DFT results

Formula  Space group  System  Method  Remark  Result  measured
Ca₃IrSr₆  Cmcm  -  DFT-r2SCAN  -  distance to the convex hull 49 meV per atom; cohesive energy 2.50 eV atom⁻¹; DOS at EF 0.84 per eV per atom; unenhanced Sommerfeld coefficient γ 19.7 mJ/(mol K²); crystallographic density Dx 2.98 g/cm³; ΔHf (incl. SOC) -0.069 eV atom⁻¹  -
B₆Fe₃Y₄  C2/m  -  DFT-r2SCAN  -  heat capacity at constant volume (50 K) 43 J/(mol K); heat capacity at constant volume (100 K) 112 J/(mol K); heat capacity at constant volume (200 K) 192 J/(mol K); heat capacity at constant volume (298 K) 240 J/(mol K); heat capacity at constant volume (600 K) 296 J/(mol K); heat capacity at constant volume (1000 K) 313 J/(mol K)  -
CoHfSi  Pnma  (001) face, film thickness 7.0 Å  PBEsol+DMFT  -  γ 9.432 mJ/(mol K²)  -
InPd₃  Pm-3m  -  DFT-r2SCAN  -  vib. entropy (50 K) 19.6 J/(mol K); vib. entropy (100 K) 60.4 J/(mol K); vib. entropy (200 K) 119.6 J/(mol K); vib. entropy (298 K) 157.6 J/(mol K); vib. entropy (600 K) 226.0 J/(mol K); vib. entropy (1000 K) 276.8 J/(mol K)  -
AuSn₄ with 1 of 4 Au atoms replaced by Co and 6 of 16 Sn atoms by Zn  -  -  DFT-r2SCAN  it fails the test of stability  relative formation volume 3.94 %; ΔfH -0.0395 eV/atom; formation energy relative to competing phases 0.0620 eV/atom  -
Ti4CrFe3  P4/mmm  -  PBEsol+DMFT  -  γ 15.344 mJ/(mol K²)  -
CoFe₂Ga₈Ru₅  I4/mmm  -  PBEsol+DMFT  -  γ 90.61 mJ/(mol K²)  -
Ce₂HfN₅Ta  Cmc2₁  -  DFT-r2SCAN  -  distance to the convex hull 37 meV per atom; cohesive energy 6.82 eV atom⁻¹; DOS at EF 0.27 per eV per atom; unenhanced Sommerfeld coefficient γ 5.76 mJ/(mol K²); crystallographic density Dx 9.47 g/cm³; ΔHf (incl. SOC) -1.679 eV atom⁻¹  -
LiCu2Se2  P-3m1  -  DFT-r2SCAN  -  distance to the convex hull 11 meV per atom; cohesive energy 3.44 eV atom⁻¹; DOS at EF 0.65 per eV per atom; unenhanced Sommerfeld coefficient γ 7.65 mJ/(mol K²); crystallographic density Dx 5.55 g/cm³  -
La2Fe2C2N  C2/m  -  DFT-r2SCAN  -  distance to the convex hull 196 meV per atom; cohesive energy 5.70 eV atom⁻¹; DOS at EF 0.26 per eV per atom; unenhanced Sommerfeld coefficient γ 4.34 mJ/(mol K²); crystallographic density Dx 7.11 g/cm³  -
CSnV₂  R-3m  -  PBEsol+DMFT  -  γ 9.984 mJ/(mol K²)  -
WAlSi  I4mm  -  DFT-r2SCAN  -  distance to the convex hull 68 meV per atom; cohesive energy 5.59 eV atom⁻¹; DOS at EF 0.47 per eV per atom; unenhanced Sommerfeld coefficient γ 3.33 mJ/(mol K²); crystallographic density Dx 9.27 g/cm³; ΔHf (incl. SOC) -0.169 eV atom⁻¹  -
AlGaInSb₃  Imm2  -  r2SCAN+rVV10  -  heat capacity at constant volume (50 K) 55.8 J/(mol K); heat capacity at constant volume (100 K) 100.2 J/(mol K); heat capacity at constant volume (200 K) 132.0 J/(mol K); heat capacity at constant volume (298 K) 141.0 J/(mol K); heat capacity at constant volume (600 K) 147.6 J/(mol K); heat capacity at constant volume (1000 K) 148.8 J/(mol K)  -
AgPS₃  C2/m  -  DFT-r2SCAN  -  vib. entropy (50 K) 31.0 J/(mol K); vib. entropy (100 K) 67.5 J/(mol K); vib. entropy (200 K) 123.5 J/(mol K); vib. entropy (298 K) 164.0 J/(mol K); vib. entropy (600 K) 244.5 J/(mol K); vib. entropy (1000 K) 306.5 J/(mol K)  -
Zr4TlC2  Cmcm  -  r2SCAN, quasi-harmonic to first order, at constant pressure, with the electrons' part, if any  -  heat capacity at constant pressure at 300 K (r2SCAN) 154.7 J/(mol K)  -
RhZnGe  I4/mmm  -  DFT-r2SCAN  -  distance to the convex hull 83 meV per atom; cohesive energy 3.93 eV atom⁻¹; DOS at EF 0.40 per eV per atom; unenhanced Sommerfeld coefficient γ 2.85 mJ/(mol K²); crystallographic density Dx 8.94 g/cm³  -
Ag₅AuPd₁₂  C2/m  -  DFT-r2SCAN  -  distance to the convex hull 19 meV per atom; cohesive energy 3.76 eV atom⁻¹; DOS at EF 0.98 per eV per atom; unenhanced Sommerfeld coefficient γ 41.6 mJ/(mol K²); crystallographic density Dx 11.86 g/cm³; ΔHf (incl. SOC) -0.040 eV atom⁻¹  -
NaBaFeCmO6  F-43m  -  r2SCAN+U  -  distance to the convex hull 91 meV per atom; DOS at EF 0.06 per eV per atom; unenhanced Sommerfeld coefficient γ 0.18 ×10⁻⁴ k_B/K per atom; crystallographic density Dx 6.93 g/cm³; total magnetization 9 μB per formula unit; ΔHf (incl. SOC) -2.277 eV atom⁻¹  -
SrCu9Al4  I4/mcm  -  DFT-r2SCAN  -  distance to the convex hull 0.0 meV per atom; cohesive energy 3.91 eV atom⁻¹; DOS at EF 0.41 per eV per atom; unenhanced Sommerfeld coefficient γ 13.7 mJ/(mol K²); crystallographic density Dx 6.32 g/cm³  -
Ba3Te4O11  P-1  -  DFT-r2SCAN  -  vib. entropy (50 K) 72 J/(mol K); vib. entropy (100 K) 187 J/(mol K); vib. entropy (200 K) 373 J/(mol K); vib. entropy (298 K) 509 J/(mol K); vib. entropy (600 K) 788 J/(mol K); vib. entropy (1000 K) 1010 J/(mol K)  -
Cu₂Ir₂Zn₅  P-1  -  DFT-r2SCAN  -  distance to the convex hull 51 meV per atom; cohesive energy 3.45 eV atom⁻¹; DOS at EF 0.27 per eV per atom; unenhanced Sommerfeld coefficient γ 5.76 mJ/(mol K²); crystallographic density Dx 11.71 g/cm³; ΔHf (incl. SOC) -0.178 eV atom⁻¹  -
C₄NaO₁₂Zn₃  R32  -  DFT-r2SCAN  -  distance to the convex hull 40 meV per atom; cohesive energy 5.03 eV atom⁻¹; DOS at EF 0.26 per eV per atom; unenhanced Sommerfeld coefficient γ 12.2 mJ/(mol K²); crystallographic density Dx 3.75 g/cm³  -
CCoGaSc₂  P4/mmm  -  DFT-r2SCAN  -  distance to the convex hull 55 meV per atom; cohesive energy 5.17 eV atom⁻¹; DOS at EF 0.49 per eV per atom; unenhanced Sommerfeld coefficient γ 5.80 mJ/(mol K²); crystallographic density Dx 5.04 g/cm³  -
NbSSe₃Sn  P3m1  -  PBEsol+DMFT  -  γ 9.486 mJ/(mol K²)  -
FePtRhV  Pmmm  -  DFT-r2SCAN  -  distance to the convex hull 0.0 meV per atom; cohesive energy 5.60 eV atom⁻¹; DOS at EF 0.48 per eV per atom; unenhanced Sommerfeld coefficient γ 4.56 mJ/(mol K²); crystallographic density Dx 12.29 g/cm³; ΔHf (incl. SOC) -0.477 eV atom⁻¹  -
Ag₂PSe₄  Cmcm  -  DFT-r2SCAN  -  distance to the convex hull 102 meV per atom; cohesive energy 2.80 eV atom⁻¹; DOS at EF 0.55 per eV per atom; unenhanced Sommerfeld coefficient γ 9.10 mJ/(mol K²); crystallographic density Dx 5.52 g/cm³  -
Nb₃NiSi₃  C2/m  -  PET-OMat, by thermodynamic integration  -  melting point predicted by a universal machine-learning interatomic potential 1752 K; latent heat of fusion (universal MLIP) 186.9 kJ/mol; volume change on fusion calculated with a universal interatomic potential 4.3 %  -
NbO2  P-1  -  DFT-r2SCAN  -  vib. entropy (50 K) 2.7 J/(mol K); vib. entropy (100 K) 11.7 J/(mol K); vib. entropy (200 K) 33.9 J/(mol K); vib. entropy (298 K) 54.0 J/(mol K); vib. entropy (600 K) 99.0 J/(mol K); vib. entropy (1000 K) 135.3 J/(mol K)  NbO2 (I41/a): standard entropy = 54.5 J/(mol K) (298 K)
Hf₅In₂Ti  I4/mmm  -  DFT-r2SCAN  -  distance to the convex hull 45 meV per atom; cohesive energy 5.30 eV atom⁻¹; DOS at EF 0.81 per eV per atom; unenhanced Sommerfeld coefficient γ 15.28 mJ/(mol K²); crystallographic density Dx 11.32 g/cm³; ΔHf (incl. SOC) -0.144 eV atom⁻¹  -
AuSn4 with Fe on 1 of 4 Au sites and Zn on 6 of 16 Sn sites  -  -  DFT-r2SCAN  it fails the test of stability  relative formation volume 5.40 %; ΔfH -0.0206 eV/atom; formation energy relative to competing phases 0.077 eV/atom  -
As₂Co₂La  P4/nmm  -  DFT-r2SCAN  -  distance to the convex hull 85 meV per atom; cohesive energy 4.56 eV atom⁻¹; DOS at EF 0.53 per eV per atom; unenhanced Sommerfeld coefficient γ 6.25 mJ/(mol K²); crystallographic density Dx 8.09 g/cm³  -
Ir3Ge4  Pnma  -  DFT-r2SCAN  -  distance to the convex hull 54 meV per atom; cohesive energy 5.56 eV atom⁻¹; DOS at EF 0.12 per eV per atom; unenhanced Sommerfeld coefficient γ 2.03 mJ/(mol K²); crystallographic density Dx 12.89 g/cm³; ΔHf (incl. SOC) -0.266 eV atom⁻¹  -